DFT results

Cu2Te2O5Cl2 (P-4)
functional: r2SCAN meta-GGA
pressure coefficient of the highest-frequency mode: -0.1 cm-1/GPa
γ<sub>i</sub> of the highest-frequency mode: 0.00
minimum phonon Gruneisen parameter with a low-frequency cutoff of 50 cm-1: -0.28
K: 25 GPa

Lu<sub>2</sub>ZnSb (No. 38)
functional: DFT (PBEsol)
atomic volume: 22.9 A^3/atom

BaSrNi<sub>2</sub>Zn<sub>2</sub>Ge<sub>4</sub> (No. 21)
functional: DFT (PBEsol)
formation energy from the elements: -0.43 eV per atom

GaAlAsSb (No. 26)
functional: SG4
formation energy from the elements: -0.15 eV per atom

Sb<sub>2</sub>(SO<sub>4</sub>)<sub>3</sub> (No. 14), oxygen-site nitrogen, 4e site (0.16, 0.56, 0.4)
functional: r2SCAN with HSE06 band edges
(1+/0) CTL above the VBM: 1.20 eV
(1+/0) CTL below the CBM: 4.38 eV
(0/1-) CTL above the VBM: 1.30 eV
(0/1-) CTL below the CBM: 4.28 eV

Pb<sub>3</sub>CdSe<sub>4</sub> (No. 166)
functional: r2SCAN+rVV10
ρ<sub>calc</sub>: 8.00 g cm⁻³
decomposition energy (negative if stable): 24 meV atom⁻¹
cohesive energy: 3.34 eV per atom

MgZn4Se5 (I-4), (100) surface, 13.5 Å film
functional: DFT-LDA
calculated minimum direct band gap: 0.989 eV

L12 TiPd<sub>3</sub>, under uniaxial strain of -1.5% in the [111] direction
functional: CHGNet 0.3.0 (machine-learned potential)
wavenumber of the lowest-lying optical phonon at the Brillouin zone centre (negative if imaginary): 67.90 cm-1

Ba4SrF10 (I4/m), electrons
functional: HSE06 + SOC
largest ratio of power factor to scattering time at room temperature: 2.9 ×10¹⁰ W/(m K² s)
largest ratio of power factor to scattering time at 600 K: 8.5 ×10¹⁰ W/(m K² s)
largest ratio of power factor to scattering time at 900 K: 15 ×10¹⁰ W/(m K² s)

NiCu6 (C2/m), -1.5% uniaxial strain along [010]
functional: DFT (PBEsol)
atomic volume: 11.1 A^3/atom

NaAg<sub>2</sub>AsCl<sub>6</sub> (No. 146)
functional: r2SCAN+rVV10
closest As–Cl contact distance: 2.45 Å
closest Ag–Cl contact distance: 2.57 Å
closest Na–Cl contact distance: 2.73 Å

Ti<sub>3</sub>GeN (No. 63)
functional: r2SCAN meta-GGA
shear modulus: 107 GPa
Young's modulus: 267 GPa

Zr3CoAl3Ge2 (P-62m)
functional: r2SCAN meta-GGA
shear modulus: 77.0 GPa
Young's modulus: 193 GPa
Poisson's ratio (μ): 0.25
ρ<sub>calc</sub>: 6.10 g cm⁻³
bulk modulus B: 130 GPa
universal elastic anisotropy index: 0.45

Mg3SeO6 (R-3), at 600 K
functional: r2SCAN meta-GGA
cubic force at classical thermal amplitudes (% of harmonic): 16
four-phonon share of heat-carrying phonon scattering in per cent: 8
percentage contribution of tunneling to thermal conductivity: 15

LaYCo<sub>10</sub> (No. 47)
functional: r2SCAN meta-GGA
Drude plasma frequency: 3.44 eV
rms electron group velocity at E<sub>F</sub>: 3.16 ×10⁵ m/s
product of electrical resistivity ρ and carrier mean free path λ: 17.4 ×10⁻¹⁶ Ω m²
ħω_p,min: 2.83 eV
ħω_p (max): 4.04 eV
ρ × λ (best axis): 12.8 ×10⁻¹⁶ Ω m²

Nb<sub>6</sub>MnRh (No. 139)
functional: r2SCAN meta-GGA
Drude plasma frequency: 3.73 eV
rms electron group velocity at E<sub>F</sub>: 3.90 ×10⁵ m/s
product of electrical resistivity ρ and carrier mean free path λ: 15.3 ×10⁻¹⁶ Ω m²
ħω_p,min: 2.69 eV
ħω_p (max): 4.15 eV
ρ × λ (best axis): 12.6 ×10⁻¹⁶ Ω m²

V2FeRh3 (Cmmm)
functional: r2SCAN meta-GGA
net magnetic moment μ: 0.10 μB per atom

BeCN2 (I-42d), at 3 GPa
functional: DFT (PBEsol)
wavenumber of the lowest-lying optical phonon at the Brillouin zone centre (negative if imaginary): 130.2 cm-1
average κ<sub>L</sub> at room temperature: 26.29 W/(m·K)
lattice contribution to the thermal conductivity normal to the c axis at room temperature: 20.40 W/(m·K)
lattice thermal conductivity κ<sub>L</sub> along c at room temperature: 38.05 W/(m·K)
directionally averaged lattice thermal conductivity at room temperature without isotope scattering: 26.33 W/(m·K)

NaMnScF<sub>6</sub> (No. 102)
functional: r2SCAN+U
μ_0M_s: 0.48 T

GeAsP (No. 5), T/K = 600
functional: r2SCAN+rVV10
lattice contribution to the thermal conductivity along a within one grain of size 100 nm: 1.3 W/(m·K)
grain-interior phonon thermal conductivity parallel to b at 100 nm grain size: 4.7 W/(m·K)
lattice thermal conductivity κ<sub>L</sub> of an individual 100 nm crystallite along the c axis: 4.5 W/(m·K)

TaSi<sub>2</sub> (No. 139)
functional: PBEsol + SOC
energy below which phonons contribute half of the electrical resistivity at 77 K: 17 meV

Wadsley–Roth Nb<sub>9</sub>O<sub>21</sub>(PO<sub>4</sub>) (No. 82), hole transport
functional: r2SCAN + SOC
largest ratio of power factor to scattering time at room temperature: 5.9 ×10¹⁰ W/(m K² s)
largest ratio of power factor to scattering time at 600 K: 8.7 ×10¹⁰ W/(m K² s)
largest ratio of power factor to scattering time at 900 K: 11 ×10¹⁰ W/(m K² s)

PoBiBr (No. 156), under uniaxial strain of +3% in the [11-20] direction
functional: DFT-LDA
calculated energy gap: 0.58 eV

CuTa<sub>4</sub>S<sub>8</sub> (No. 2)
functional: r2SCAN+rVV10
Cu 3d contribution to N(E<sub>F</sub>) in states per eV per Cu atom: 0.13
Ta 5d contribution to N(E<sub>F</sub>) in states per eV per Ta atom: 0.93
S 3p contribution to N(E<sub>F</sub>) in states per eV per S atom: 0.14